{"compound": "InAlO3", "space_group": "R32", "method": "DFT-LDA", "unit cell volume (hexagonal axes) [Å³]": 311.3, "number of formula units Z": 6, "volume per atom [Å³]": 10.38}
{"compound": "AgNbO3", "space_group": "Fd-3m", "method": "SevenNet-0+D3(BJ) (machine-learned potential)", "unit cell volume [Å³]": 1153, "number of atoms in the cell": 80}
{"compound": "BaAl2Te4", "space_group": "P4/nbm", "method": "HSE06 hybrid DFT", "unit cell volume [Å³]": 500.4, "number of formula units Z": 2}
{"compound": "MgSiO3 post-perovskite", "space_group": "Cmcm", "method": "HSE06 hybrid DFT", "unit cell volume [Å³]": 161.6, "number of formula units Z": 4}